{"formula": "Mg2SiGeO6", "sg": "C2/m, No. 12", "case": "superlattice with 1/1 periodicity", "xc": "DFT (r2SCAN)", "computed band gap [eV]": 4.5}
{"formula": "Cd2Mg2SeTe3", "sg": "R3m, No. 160", "xc": "TASK", "computed band gap [eV]": 2.6}
{"formula": "Ra3Y2MoO9", "sg": "P-3m1, No. 164", "xc": "hybrid DFT (HSE06)", "computed band gap [eV]": 3.2}
{"formula": "PbLaRhTiO6", "sg": "Pc, No. 7", "xc": "DFT (r2SCAN)", "computed band gap [eV]": 1.4}
{"formula": "BaSnN2", "sg": "P4/nmm, No. 129", "case": "with the lattice vectors of BaTiN2", "xc": "HISS", "computed band gap [eV]": 1.5}
{"formula": "HfNbPd", "case": "(100) surface slab, roughly 8 angstroms thick, using the ordered phase's crystallographic axes", "xc": "hybrid DFT (HSE06)", "computed band gap [eV]": 0.0}
{"formula": "TaV3In2C2", "sg": "P3m1, No. 156", "xc": "hybrid DFT (HSE06)", "computed band gap [eV]": 0.0}
{"formula": "Sr2MnPt3Sn4", "sg": "P-4m2, No. 115", "xc": "DFT (r2SCAN)", "computed band gap [eV]": 0.0}
{"formula": "LaPb", "sg": "I41/amd", "xc": "HSE12", "computed band gap [eV]": 0.0}
{"formula": "MgCd2HgSSe3", "sg": "Pm", "xc": "GW (G₀W₀@r²SCAN)", "computed band gap [eV]": 1.5}
{"formula": "YAuZn2Al", "sg": "Imm2", "xc": "DFT (r2SCAN)", "computed band gap [eV]": 0.0}
{"formula": "Sc2TeS", "sg": "R3m, No. 160", "xc": "r²SCAN+D3(BJ)-ATM", "computed band gap [eV]": 0.0}
{"formula": "orthorhombic K2Co2(SO4)3", "xc": "hybrid DFT (HSE06)", "computed band gap [eV]": 4.7}
{"formula": "Tl2ZrCl4IBr", "sg": "Cm, No. 8", "case": "+4.5% (001) biaxial strain, out-of-plane dimension fixed", "xc": "hybrid DFT (HSE06)", "computed band gap [eV]": 3.5}
{"formula": "LiTlHg2Br6", "sg": "C2/c, No. 15", "xc": "r²SCAN+rVV10", "computed band gap [eV]": 2.0}
{"formula": "RaSr2F6", "sg": "I4/mmm, No. 139", "xc": "hybrid DFT (HSE06)", "computed band gap [eV]": 8.0}
{"formula": "Zn2Ti3O8", "sg": "R-3m, No. 166", "xc": "hybrid DFT (HSE06)", "computed band gap [eV]": 3.6}
{"formula": "tungsten trioxide", "sg": "P4/nmm, No. 129", "xc": "HSE06@PBE", "computed band gap [eV]": 2.2, "measured": "WO3 (P21/c): band gap = 2.7 eV (indirect)"}
{"formula": "Tl2SmTbS4", "sg": "P2/m, No. 10", "xc": "hybrid DFT (HSE06)", "remark": "4f levels left out", "computed band gap [eV]": 2.2}
{"formula": "nickel germanate", "sg": "Fd-3m, No. 227", "xc": "hybrid DFT (HSE06)", "computed band gap [eV]": 3.9}
{"formula": "In2AlAs3", "sg": "Cmcm, No. 63", "xc": "DFT (LDA)", "computed band gap [eV]": 0.0}
{"formula": "sodium gallate", "sg": "R-3m, No. 166", "xc": "DFT (r2SCAN)", "computed band gap [eV]": 4.0}
{"formula": "Np2O2Cl4F", "sg": "Cmmm, No. 65", "xc": "hybrid DFT (HSE06)", "computed band gap [eV]": 0.0}
{"formula": "Sc2TaN3O", "sg": "Immm, No. 71", "xc": "hybrid DFT (HSE06)", "computed band gap [eV]": 1.0}